Computed values

formula & symmetry & method & result \\
\hline
In$_{4}$Al$_{3}$As$_{2}$P$_{5}$ & R3m & CAM-B3LYP & conventional cell volume (hexagonal axes) 1012 Å³; number of formula units Z 3 \\
Rb$_{2}$Y$_{4}$Cu$_{4}$S$_{9}$ & C2/m & r2SCAN & conventional cell volume 825.4 Å³; number of formula units Z 2 \\
BaCaSe$_{2}$ & R$\bar{3}$m & PBEsol+D3 & conventional cell volume (hexagonal axes) 354.3 Å³; number of formula units Z 3 \\
HfSTe & P2/m & rVV10 & conventional cell volume (Z = 2) 163.1 Å³ \\
fluoroperovskite cesium calcium fluoride & - & PBE+U & conventional cell volume 96.29 Å³; number of atoms in the cell 5; volume per atom 19.26 Å³ \\
Mn$_{4}$Co$_{4}$NiSn & R$\bar{3}$m & PBE & conventional cell volume (hexagonal axes) 376.5 Å³; number of formula units Z 3; volume per atom 12.55 Å³ \\
α-SnO & P4/nmm & PBE+rVV10L & conventional cell volume 71.45 Å³; number of atoms in the cell 4 \\
CaCO$_{3}$ (calcium carbonate) & P6$_{3}$22 & optB86b-vdW & conventional cell volume 124.2 Å³; number of atoms in the cell 10; volume per atom 12.42 Å³ \\